First-principles data

Zn2TiGe (#123) by DFT (r2SCAN) -> shear modulus 70.2 GPa, elastic modulus (E) 176 GPa, Poisson's coefficient ν 0.25, crystal density 7.10 g/cm3, bulk modulus (K) 117 GPa, universal elastic anisotropy index 0.03
zinc-blende gallium monophosphide, nitrogen on the phosphorus site (N_P), Δμ at the growth limit of lowest defect ΔHf by r²SCAN with HSE06 band edges (remark: further charges may be stable) -> formation energy at the VBM for charge state 0 1.33 eV, formation energy at the VBM for charge state -2 6.20 eV
ordered Sn0.2Si0.3Ge0.5 (#160) by DFT (r2SCAN) -> frequency of the lowest Γ-point optical mode (negative values denote imaginary frequencies) 40.16 cm-1
amorphous Ti58Hf37Ge5 oxide by r²SCAN+rVV10 (remark: a learned potential made the glass) -> minimum thermal conductivity at room temperature (Cahill-Pohl model) 1.0 W/mK, Cahill minimum lattice thermal conductivity κ_min at high temperature 1.1 W/mK, longitudinal acoustic velocity 5.17 km/s, transverse speed of sound 2.71 km/s
ZnSr2P2 (#72), chromium on the zinc site (Cr_Zn) by r²SCAN+rVV10 with HSE06 band edges (remark: further charges may be stable) -> E_ZPL (electron capture, initial charge +1) 0.75 eV, relaxation energy for electron capture in charge state +1 0.29 eV, average phonon energy for electron capture in charge state +1 31 meV, lower bound on the Huang–Rhys factor S for electron capture in charge state +1 9.2, classical barrier for nonradiative electron capture in the +1 charge state 0.19 eV, PL band maximum ħω_max for radiative capture of a CBM electron in charge state +1 0.46 eV
Ni3Ag3TeO8 (#12) by r²SCAN+U -> total spin magnetization with SOC 1.27 μB per formula unit
Mn2ScC2 (#70), Sc 2p level, reference: scandium, in space group 194 by DFT (r2SCAN) -> electron binding energy with the Fermi level taken as zero 398.65 eV, XPS chemical shift 0.35 eV, initial-state component of the XPS chemical shift 0.06 eV, relaxation contribution to the binding energy shift 0.29 eV
ordered Hf0.5Zr0.5S1.25Se0.75 (#6), applied [100]–[010] shear of +3% by DFT (LDA) -> reciprocal of the direction-averaged inverse hole effective mass 0.256 mₑ
chromium monocarbide (#225), (110) plane strained biaxially by +0.8% by PET-OMat-S (machine-learned potential) -> strain-induced change in total energy 2.027 meV atom⁻¹, avg. in-plane stress (+ = tension) 4.692 GPa
Rh2RuCr3 (#123) by DFT (r2SCAN) -> max. atomic-sphere spin moment ms 2.90 Bohr magnetons
La3Rh2Pd2Sn4 (Immm) by DFT (r2SCAN) -> N(EF) with SOC 0.50 per eV per atom
SnRh4FeMg2 (#123) by DFT (r2SCAN) -> saturation magnetization 0.46 T, degree of spin polarisation at the Fermi energy -23 %
PbCa4O5 (#87) by r²SCAN+rVV10 -> computed minimum vertical band gap 2.980 eV
Y6CO2N2 (#12) by DFT (r2SCAN) -> shear modulus 92.3 GPa, elastic modulus (E) 223 GPa, Poisson's coefficient ν 0.21, crystal density 5.61 g/cm3, bulk modulus (K) 128 GPa, universal elastic anisotropy index 0.02
Au2CoF8 (#12) by hybrid DFT (HSE06) -> largest absolute integrated magnetization in any Co atomic sphere 3.04 Bohr magnetons, largest absolute integrated magnetization in any F atomic sphere 0.20 Bohr magnetons
ordered Mg0.25Hg0.25Cd0.5Te (#121) by r²SCAN+rVV10 -> LTC in the direction of easiest heat flow at room temperature from the phonon Boltzmann equation at the r2SCAN level 1.32 W/mK
LiMn2(PO4)2·2H2O (P1) by r²SCAN+U -> separation of the two highest valence bands in the VBM spin channel 0.57 eV
Al2CaSe4 (#97) by hybrid DFT (HSE06) -> mean atomic volume 25 Å³ per atom
tetragonal Nb5Ge3, ε_biax = +1% in the (100) plane, all other strains zero by DFT-PBEsol -> DOS near EF (about ±0.4 eV) 0.459 states/eV per atom, strain-induced change in total energy 4.703 meV atom⁻¹, avg. in-plane stress (+ = tension) 4.459 GPa
NbS/AlGaSb2 (110) interface by r²SCAN with HSE06 band edges (remark: this method failed its lab check) -> Schottky barrier to the conduction band 0.78 eV, Schottky barrier to the valence band 0.06 eV
CuCaSF (#129), fluorine on the sulfur site (F_S) by hybrid DFT (HSE06) (remark: further charges may be stable) -> ε(-/+) − Ev 1.38 eV, Ec − ε(-/+) 1.51 eV
LiAgF4 (C2/c), (010) surface by r²SCAN+rVV10 -> E_vac − E_CBM (semilocal DFT) 7.36 eV, depth of the valence band maximum below the vacuum level in semilocal DFT 9.07 eV
HfZrAg3 (P4/nmm) by DFT (r2SCAN) -> EFG Vzz (Hf) 13.6 ×10²¹ V/m², η of the EFG at Hf 0.00, magnitude of the Hf quadrupole coupling constant 1106 MHz, highest-frequency Hf NQR line 237 MHz, EFG Vzz (Zr) 4.90 ×10²¹ V/m², η of the EFG at Zr 0.00
barite-type barium beryllium fluoride by r²SCAN+rVV10 -> crystal density 4.58 g/cm3, energy relative to the most stable decomposition products -109 meV atom⁻¹, E_coh per atom 5.59 eV per atom
ZnTi4GeC2 (#187) by DFT (r2SCAN) -> EFG Vzz (Zn) -10.5 ×10²¹ V/m², η of the EFG at Zn 0.00, magnitude of the Zn quadrupole coupling constant 31.0 MHz, highest-frequency Zn NQR line 9.29 MHz, EFG Vzz (Ge) -22.1 ×10²¹ V/m², η of the EFG at Ge 0.00
WLi4O5 (#79) by DFT (r2SCAN) -> mean atomic volume 9 Å³ per atom
NpSr2Cs2O6 (#12) by DFT (r2SCAN) -> E_hull 21 meV atom⁻¹, E_coh per atom 5.18 eV per atom, crystal density 5.46 g/cm3, DFT+SOC formation energy -2.813 eV per atom
ordered ZnS0.25Te0.75 (#156) by DFT (r2SCAN) -> effective mass of electrons 0.17 mₑ
Sn4Cu4Gd3 (#71) by DFT (r2SCAN) (remark: metallic, and in good metals electrons carry most of the heat) -> bulk-to-shear modulus ratio 1.62, longitudinal wave speed cL 4.28 km/s, transverse acoustic velocity 2.49 km/s, mean sound velocity vm 2.76 km/s, Debye temperature 299 K, κL,min 0.68 W/mK
TiNiKS3 (#11) by DFT (r2SCAN) -> mean atomic volume 20 Å³ per atom
Li2NiIn (F-43m), (110) surface, 10.8 Å film by DFT (r2SCAN) -> mean nearest-neighbor separation 2.580 Å, separation of the film's two opposite outermost atomic planes 9.015 Å, shortest nearest-neighbor distance 2.434 Å
AlBaNaS3 (#62), 300 K by DFT (r2SCAN) -> lattice thermal conductivity 0.63 W/mK, κ_lat without phonon-isotope scattering 0.63 W/mK, lattice thermal conductivity at a grain size of 100 nm 0.58 W/mK, lattice contribution to the thermal diffusivity 0.42 mm²/s, constant-volume volumetric heat capacity ρc_v 1.49 MJ/(m³ K), heat-capacity-weighted relative anharmonic linewidth (% of phonon frequency) 6.2